First-principles data

Q: What does r²SCAN give for the Mg-In-Ga compound MgIn$_{2}$Ga$_{6}$ in No. 191?
A: The 4p-projected electron count per Ga site in the occupied bands is 2.0 and the Ga 4p-band center vs. E$_{F}$ (occupied states) is -3.59 eV.

Q: What does r²SCAN give for MgGa$_{2}$TeO$_{6}$ in No. 15?
A: The formation enthalpy is -1.95 eV/atom.

Q: What does PBEsol give for Al2GaInN3P in Pm, #6?
A: The mean P-site bond distance (CN = 4) is 2.312 Å.

Task: estimate the r²SCAN result for the silver neptunium oxide Ag$_{2}$NpO$_{4}$ in No. 12.
Answer: formation enthalpy -1.80 eV/atom

Task: estimate the r²SCAN result for AlB$_{2}$Sb$_{3}$ in No. 186.
Answer: density 5.286 g/cm3, mean nearest-neighbor separation 2.351 Å, lattice parameter a 3.890 Å, c lattice constant 19.84 Å and average first-shell bond length around the Sb site 2.346 Å

Q: What does r²SCAN give for the V-Fe-Ni-Ga compound VFeNiGa in No. 216?
A: The V 3d projected DOS at the Fermi level (states/eV per V atom) is 1.08, the Fe 3d projected DOS at the Fermi level (states/eV per Fe atom) is 0.35, the Ni 3d projected DOS at the Fermi level (states/eV per Ni atom) is 0.82, the Ga 4s projected DOS at the Fermi level (states/eV per Ga atom) is 0.011 and the Ga 4p projected DOS at the Fermi level (states/eV per Ga atom) is 0.17.

Task: estimate the r²SCAN result for Pd6SnB2 in C2/m.
Answer: perceptual lightness L* 76, CIELAB a* (+ red, − green) 1, b* coordinate in CIELAB colour space 2 and C* 2

Task: estimate the r²SCAN result for the Ag-Zn-Al compound AgZn$_{3}$Al in No. 8.
Answer: DOS at the Fermi level 0.25 per eV per atom

Task: estimate the r2SCAN+rVV10 result for Ba4Bi2S in I4/mmm.
Answer: shear modulus 14.7 GPa, modulus of elasticity in tension 37.9 GPa, Poisson ratio 0.29, density 5.36 g/cm3, K 30.0 GPa and universal anisotropy index A^U 2.2

Task: estimate the r²SCAN result for ordered Ge$_{0.125}$Si$_{0.875}$O$_{2}$ in No. 152.
Answer: % change in a per 1% change in cell volume 0.37 and percentage change in lattice constant c for a volume change of 1% 0.25

Task: estimate the r2SCAN with HSE06 band edges result for Ba on the K site in KNaNdTaO$_{5}$ in No. 129 (remark: further charges may be stable).
Answer: number of unpaired electrons (q = +1) 0.00 and number of unpaired electrons (q = 0) 1

Q: What does Boltzmann equation in PET-OMat, on a structure that the potential relaxed and DFT didn't, with Sr's mass set to 40.1 give for SrFeSiP$_{3}$O$_{12}$ in No. 161 (temperature: 300, mass of: Sr, mass: 40.1)?
A: The average κ$_{L}$ at 300 K (MLIP, BTE, one element's mass modified) is 1.43 W/m·K and the average phonon linewidth-to-frequency ratio at 300 K from the Boltzmann transport equation using a machine-learned potential with the mass of one element altered is 6.56 %.

Task: estimate the r²SCAN result for YHfNi2Al4 in Amm2.
Answer: zz component of the Y electric-field-gradient tensor in its principal axis system 5.37 ×10²¹ V/m², yttrium electric field gradient (EFG) asymmetry parameter 0.97, zz component of the Hf electric-field-gradient tensor in its principal axis system -18.0 ×10²¹ V/m², hafnium electric field gradient (EFG) asymmetry parameter 0.35, unsigned quadrupole coupling constant (QCC) of Hf 1469 MHz and maximum hafnium nuclear quadrupole resonance (NQR) frequency 311 MHz

Q: What does r2SCAN+SOC give for p-type carriers in potassium magnesium chloride K$_{2}$MgCl$_{4}$ in No. 139?
A: The thermopower at 600 K for a doping level of 1e+18 cm⁻³ is 793 μV K⁻¹, the thermopower at 600 K for a doping level of 1e+19 cm⁻³ is 594 μV K⁻¹, the thermopower at 600 K for a doping level of 1e+20 cm⁻³ is 397 μV K⁻¹ and the thermopower at 600 K for a doping level of 1e+21 cm⁻³ is 210 μV K⁻¹.

Task: estimate the r²SCAN result for the (001) surface plane of Ce$_{3}$B$_{2}$N$_{4}$ in No. 71 (outermost layer Ce, subsurface 2 N).
Answer: work function Φ 2.19 eV

Q: What does r²SCAN give for interfacial aluminum impurity on silicon lattice sites, TiN(111) on Si(111) (1.95·10¹⁴ at./cm²) (remark: a lone dopant may differ; an idealized interface; this method failed its lab check)?
A: The change in n-type Schottky barrier height (doped − undoped) is 0.11 eV.